First-principles data

When BaCaGe<sub>2</sub>Zn<sub>2</sub> (Imm2) is calculated with r2SCAN meta-GGA, the mean distance from Ca to its 12 nearest neighbours is 3.375 Å.